Simulation summary

WMoS3Se (space group Cm, #8), 2D slab, 3 ML; PET-MAD-S 1.6+D3(BJ) (machine-learned potential); cleavage energy: 0.54 J/m²